At the r²SCAN+U level, TlCaPuBr6 (No. 163) shows a net magnetic moment of 5.00 μB per formula unit.
At the DFT (r2SCAN) level, Ra2Sb2O7 (No. 2) shows a total magnetic moment per formula unit of 0.00 μ_B.
At the DFT (r2SCAN) level, K2BiF8 (No. 12) shows a net moment per formula unit of 1.00 μB.
At the r²SCAN+rVV10 level, BaLa7Bi8 (Fm-3m) shows a net magnetisation of 0.00 μB per formula unit.